Simulation summary

r²SCAN+rVV10 run on B2SeS2 [#11] finished: calculated band gap = 1.83 eV
r2SCAN run on Nb2Re4BeC [#38], spin polarization neglected finished: bulk modulus = 307 GPa
PBEsol run on HfSiC2 [#160] (remark: doubtful) finished: hole mass (harmonic mean over directions) = 1.253 m_e
HSE06 run on Ca2ZnAl2N4 [P63/mmc] finished: calculated least direct gap = 1.96 eV
PET-OMAD-S (machine-learned potential) run on TiAl3-type TlPd3 [I4/mmm] finished: elastic constant C44 = 72.38 GPa, Poisson's ratio (Hill average) = 0.367, longitudinal speed of sound in a polycrystal = 3.991 km/s, transverse speed of sound in a polycrystal = 1.827 km/s, elastic Debye temperature = 242.8 K
r²SCAN+rVV10 run on SrC6H [R3m] finished: share of sunlight that a flat surface absorbs = 51 %, reflectance at 633 nm = 45 %
r2SCAN run on K4Cu3O4 [#71] finished: density = 2.37 g/cm³, energy above competing phases = 282 meV/atom, cohesive energy = 3.27 eV/atom
PBEsol run on TbScNb2O8 [#5] (remark: 4f moments left out) finished: magnetic moment = 0.00 μB per atom